{"formula": "Cs2NaTlF6", "sg": "Fm-3m", "xc": "r²SCAN", "largest phonon frequency in the Brillouin zone [1/cm]": 456, "average phonon frequency [1/cm]": 177, "Debye temperature ΘD based on the mean phonon frequency ⟨ω⟩ [K]": 339, "maximum phonon gap [1/cm]": 57, "ZPE [meV/atom]": 32.9, "constant-volume specific heat capacity at 298 K [J/g·K]": 0.379}
{"formula": "MnCuSb", "sg": "F-43m", "xc": "r²SCAN", "largest phonon frequency in the Brillouin zone [1/cm]": 207, "average phonon frequency [1/cm]": 138, "Debye temperature ΘD based on the mean phonon frequency ⟨ω⟩ [K]": 265, "maximum phonon gap [1/cm]": 0, "ZPE [meV/atom]": 25.7, "constant-volume specific heat capacity at 298 K [J/g·K]": 0.299}
{"formula": "ordered Mg0.25Hg0.5Cd0.25S", "sg": "I-42m", "xc": "r²SCAN+rVV10", "largest phonon frequency in the Brillouin zone [1/cm]": 365, "maximum longitudinal phonon frequency at the Gamma point [1/cm]": 365, "average phonon frequency [1/cm]": 180, "Debye temperature ΘD based on the mean phonon frequency ⟨ω⟩ [K]": 346, "maximum phonon gap [1/cm]": 47, "ZPE [meV/atom]": 33.6}
{"formula": "Ca3PbH2", "sg": "Cmcm", "xc": "r²SCAN", "largest phonon frequency in the Brillouin zone [1/cm]": 1118, "maximum longitudinal phonon frequency at the Gamma point [1/cm]": 1118, "average phonon frequency [1/cm]": 414, "Debye temperature ΘD based on the mean phonon frequency ⟨ω⟩ [K]": 795, "maximum phonon gap [1/cm]": 620, "ZPE [meV/atom]": 77.0}
{"formula": "FeAu", "sg": "P4/mmm", "xc": "r²SCAN", "largest phonon frequency in the Brillouin zone [1/cm]": 219, "average phonon frequency [1/cm]": 130, "Debye temperature ΘD based on the mean phonon frequency ⟨ω⟩ [K]": 249, "maximum phonon gap [1/cm]": 0, "ZPE [meV/atom]": 24.1, "constant-volume specific heat capacity at 298 K [J/g·K]": 0.190}
{"formula": "Bi(HSeO3)(SeO3)", "sg": "Cc", "xc": "r²SCAN+rVV10", "largest phonon frequency in the Brillouin zone [1/cm]": 3185, "maximum longitudinal phonon frequency at the Gamma point [1/cm]": 3185, "average phonon frequency [1/cm]": 473, "Debye temperature ΘD based on the mean phonon frequency ⟨ω⟩ [K]": 907, "maximum phonon gap [1/cm]": 1863, "ZPE [meV/atom]": 88.0}
{"formula": "chromium(II) bromide", "sg": "C2/m", "xc": "r²SCAN+U+rVV10", "largest phonon frequency in the Brillouin zone [1/cm]": 288, "average phonon frequency [1/cm]": 134, "Debye temperature ΘD based on the mean phonon frequency ⟨ω⟩ [K]": 256, "maximum phonon gap [1/cm]": 67, "ZPE [meV/atom]": 24.8, "constant-volume specific heat capacity at 298 K [J/g·K]": 0.338}
{"formula": "Ba3YRu2O9", "sg": "P6_3/mmc", "xc": "r²SCAN", "largest phonon frequency in the Brillouin zone [1/cm]": 792, "average phonon frequency [1/cm]": 296, "Debye temperature ΘD based on the mean phonon frequency ⟨ω⟩ [K]": 567, "maximum phonon gap [1/cm]": 62, "ZPE [meV/atom]": 55.0, "constant-volume specific heat capacity at 298 K [J/g·K]": 0.362}
{"formula": "Ho3Cu3Sb4", "sg": "I-43d", "xc": "r²SCAN", "largest phonon frequency in the Brillouin zone [1/cm]": 212, "average phonon frequency [1/cm]": 125, "Debye temperature ΘD based on the mean phonon frequency ⟨ω⟩ [K]": 240, "maximum phonon gap [1/cm]": 8, "ZPE [meV/atom]": 23.3, "constant-volume specific heat capacity at 298 K [J/g·K]": 0.206}
{"formula": "CsZn4(BO3)3", "sg": "P2/c", "xc": "r²SCAN", "largest phonon frequency in the Brillouin zone [1/cm]": 1448, "maximum longitudinal phonon frequency at the Gamma point [1/cm]": 1448, "average phonon frequency [1/cm]": 469, "Debye temperature ΘD based on the mean phonon frequency ⟨ω⟩ [K]": 899, "maximum phonon gap [1/cm]": 195, "ZPE [meV/atom]": 87.2}
{"formula": "Ba2Zn2ClF7", "sg": "P2_1/m", "xc": "r²SCAN", "largest phonon frequency in the Brillouin zone [1/cm]": 507, "maximum longitudinal phonon frequency at the Gamma point [1/cm]": 503, "average phonon frequency [1/cm]": 208, "Debye temperature ΘD based on the mean phonon frequency ⟨ω⟩ [K]": 398, "maximum phonon gap [1/cm]": 0, "ZPE [meV/atom]": 38.6}
{"formula": "Au7P10I", "sg": "P-31m", "xc": "r²SCAN", "largest phonon frequency in the Brillouin zone [1/cm]": 523, "average phonon frequency [1/cm]": 224, "Debye temperature ΘD based on the mean phonon frequency ⟨ω⟩ [K]": 430, "maximum phonon gap [1/cm]": 26, "ZPE [meV/atom]": 41.7, "constant-volume specific heat capacity at 298 K [J/g·K]": 0.216}